Calculated properties

Formula; Space group; Case; Functional; Result
RbNaCo2O4 (rubidium sodium cobalt oxide); I-4, #82; -; DFT (r2SCAN); "density 4.18 g/cm³; energy above competing phases 118 meV/atom; cohesive energy 4.22 eV/atom"
NaSc2CF2; P-3m1, #164; -; DFT (r2SCAN); magnetic moment 0.00 μB/atom
RbTl2(IO3)2I; Cm; -; DFT (r2SCAN); magnetic moment 0.00 μB/atom
Li2ZnBO2(BO3); Cmc21; gap: HSE06, wavelength: 589, thickness: 500; DFT (r2SCAN); calculated Kane energy of the transition across the least direct gap 0.00 eV
KLiSe; P4/nmm; +0.75% biaxial strain in the (110) plane; DFT (PBEsol); "lowest optical phonon at the zone centre (negative if imaginary) 90.38 cm⁻¹; mean lattice thermal conductivity at 300 K 3.403 W/(m K); lattice thermal conductivity across the c axis at 300 K 4.125 W/(m K); lattice thermal conductivity along the c axis at 300 K 1.959 W/(m K); mean lattice thermal conductivity at 300 K with a single isotope of each element 3.588 W/(m K)"
Tl2PtCl4 (thallium platinum chloride); P4/mmm, #123; -; r2SCAN with spin-orbit coupling; band gap with spin-orbit coupling in r2SCAN 1.49 eV
Ca2Al2O5 (C2A); Pmc21, #26; -; DFT (r2SCAN); volume 11.3 Å³/atom
CsCd4P3 (cesium cadmium phosphide); P4/mmm, #123; -; HSEsol; "calculated least direct gap 1.10 eV; density 5.53 g/cm³"
CsGaO2; P-62c; -; DFT (r2SCAN); "electronic permittivity 2.73; lowest optical vibration at Γ 32 cm⁻¹; highest vibration at Γ, with the longitudinal shift 845 cm⁻¹"
ThSe2; P4/n; -; rev-vdW-DF2; magnetic moment 0.00 μB/atom
Rb6Po2S; P-3m1, #164; -; r2SCAN+rVV10; magnetic moment 0.00 μB/atom
La2MoO6 (lanthanum molybdenum oxide); P31m, #157; -; DFT (r2SCAN); "density 5.02 g/cm³; energy above competing phases 376 meV/atom; cohesive energy 6.20 eV/atom"
RbCuZrSe3; Cmcm; -; r2SCAN+rVV10; formation energy -1.33 eV/atom
LiBaAs (lithium barium arsenide); P63/mmc, #194; -; DFT (r2SCAN); formation energy -1.18 eV/atom
Ag2PdCl6 (silver palladium chloride); P-31m, #162; -; DFT (r2SCAN); formation energy -0.61 eV/atom
intermetallic LaPt2Sn2; P4/nmm, #129; -; DFT (PBE); "density 10.96 g/cm³; energy above competing phases 14 meV/atom; cohesive energy 5.21 eV/atom; states at Fermi level 0.62 per eV per atom"